Calculations on the (131) surface plane of orthorhombic MgCr2O4 (space group Cmcm, orthorhombic) (terminated by half a layer of O over half a layer of MgO, half a layer of Cr2O, half a layer of MgO, half a layer of O and O, from the bulk band edges) with HSE06 yield a surface ionisation energy of 5.61 eV. With PBEsol, we obtain for the (110) surface of RhNi4 (space group I4/m) (11.9 Å film) an avg. NN distance rNN of 2.434 Å, a distance between the top and bottom atomic planes of the slab of 10.83 Å and a min. internuclear distance of 2.397 Å. With r2SCAN+rVV10, we obtain for the ScAl3 (100) (Pm-3m)/GeO2 (100) (P4_2/mnm) interface (remark: this method failed a lab check: work of separation) an ideal work of separation (W_sep) of 3.52 J/m^2. Calculations on tetragonal MgHf2Zr (space group P4mm, tetragonal) with r2SCAN yield a NN Hf–Hf separation of 3.09 Å, a NN Mg–Mg separation of 3.13 Å and a NN Zr–Zr separation of 3.13 Å.